First-principles data

- D022 VAl3: r²SCAN absorption of a small sphere in water (400 to 700 nm) 7.5 μm²/μm³, absorption of a small sphere in water (700 to 1350 nm) 2.1 μm²/μm³
- LaZnAl (Imm2), biaxial ε∥ = +1%, (001) plane: r²SCAN lattice constant a 4.721 Å, lattice constant b 7.845 Å, lattice constant c 7.536 Å, density 5.504 g/cm³, mean distance to the nearest neighbour 2.814 Å, shortest distance from Zn to its first shell of neighbours 2.628 Å
- SrYPt2Ga2 (P-3m1): r²SCAN states at the Fermi level per eV per atom of its element (Sr 4d) 0.35, states at the Fermi level per eV per atom of its element (Y 4d) 0.50, states at the Fermi level per eV per atom of its element (Pt 5d) 0.23, states at the Fermi level per eV per atom of its element (Ga 4s) 0.032, states at the Fermi level per eV per atom of its element (Ga 4p) 0.76
- CaLa4Au5 (P4/mmm): r²SCAN states at Fermi level with spin-orbit coupling 0.68 per eV per atom
- ScAgZn10 (Pmmm): r²SCAN formation energy -0.10 eV per atom
- NaCl3 (Pnma): HSE theoretical least direct gap 3.96 eV, theoretical band gap with spin-orbit coupling 3.95 eV
- Ti2Co2Ag (P4/mbm): r²SCAN largest spin moment within a sphere 0.65 μB, mean spin splitting in the top 1 eV of filled states 0.042 eV, mean spin splitting in the bottom 1 eV of empty states 0.062 eV, largest spin polarisation of a current 62 %
- La2Y2In2O (I4/mmm): HSE theoretical band gap 0.00 eV
- Ag6ZnAl5 (C2/m): r²SCAN reflectance (450 nm) 71 %, reflectance (550 nm) 75 %, reflectance (633 nm) 75 %, reflectance (650 nm) 75 %
- rhombohedral RbErO2(0001)/orthorhombic germanium selenide (100) heterojunction: r2SCAN+rVV10 with HSE06 band edges (remark: 4f levels left out) valence offset (film less substrate) 0.31 eV, conduction offset (film less substrate) 4.06 eV
- Zn3B7O13F (R3c): r²SCAN bulk over shear modulus 1.61, longitudinal sound speed 8.57 km/s, transverse sound speed 5.00 km/s, mean sound speed 5.54 km/s, Debye temperature 791 K, minimum lattice thermal conductivity 2.4 W/(m K)
- RhNbO4 (I41md): r²SCAN mean longitudinal polar phonon 52 meV